Within HSE12s, Sr4As2ClBr (P2/m) is found to have a unit cell volume of 259.8 Å³ and a number of formula units Z of 1. LaOs2GaCuC (P4mm) was studied in r2SCAN, where its unit-cell volume equals 94.29 Å³ and its number of atoms in the cell equals 6.